First-principles data

formula	space group	case	functional	result
ZnMoF6	R-3	-	r²SCAN+U shifted to the HSE06 gap	ordinary index n_o at 589 nm (E ⊥ c) 1.63; c-axis refractive index at 589 nm 1.66
La3Ge3Si	Imm2	-	r2SCAN	first-neighbor distance r(Ge–Si) 2.42 Å; distance between nearest germanium atoms 2.61 Å; first-neighbor distance r(La–Si) 3.12 Å; first-neighbor distance r(La–Ge) 3.14 Å
MnCu2TeO6	R3	under biaxial strain of -0.75% in the (0001) plane	MACE-MPA-0 (machine-learned potential)	strain energy per atom 0.999 meV per atom; average in-plane normal stress (+ tensile, − compressive) -1.841 GPa
Tl(0001) bonded to B-ended VB2(0001)	-	-	r²SCAN+rVV10	W_sep 1.74 J/m^2; work of adhesion (capped at twice the metal surface energy) 0.94 J/m^2; wetting angle 0 degrees; interfacial separation 2.57 Å